Crystal; Symmetry; System; Method; Result
triclinic C₂₂H₃₆CdN₆O₁₀S₄; P1̄, No. 2; -; r²SCAN+rVV10; me* 5.30 m₀
hexagonal TaC; P6̄2m, No. 189; under biaxial strain of -1% in the (101̄0) plane; DFT (PBEsol); computed band gap 0.00 eV
monoclinic MnYSiO₅; C2/c, No. 15; transition: Néel; HSE06 fit to orders, Monte Carlo; Néel point from a fit to magnetic orders with the HSE06 hybrid functional 8 K
monoclinic NbTaO₅; Cc, No. 9; -; r2SCAN meta-GGA; "elastic constant C44 35.2 GPa; elastic constant C55 50.7 GPa; elastic constant C66 52.5 GPa; elastic constant C15 37.4 GPa; elastic constant C25 26.6 GPa; elastic constant C35 34.8 GPa"
triclinic YPSe₃S; P1̄, No. 2; -; r²SCAN+rVV10; "Vzz(Y) -3.85 ×10²¹ V/m²; EFG asymmetry parameter η at the Y site 0.50; Vzz(P) -1.73 ×10²¹ V/m²; EFG asymmetry parameter η at the P site 0.32; Vzz(S) 17.1 ×10²¹ V/m²; EFG asymmetry parameter η at the S site 0.10"
Mg2RuIn; Immm; -; r2SCAN meta-GGA; "real part ε1 of the complex permittivity for 633 nm light 4.3; imaginary part of the relative permittivity at 633 nm 11"
rhombohedral SnAgCu; R3̄m, No. 166; -; HSE06 hybrid DFT; heat of formation 0.07 eV atom⁻¹
triclinic Si₂Se₃; P1̄, No. 2; -; r²SCAN+rVV10; magnetic moment 0.00 μB/atom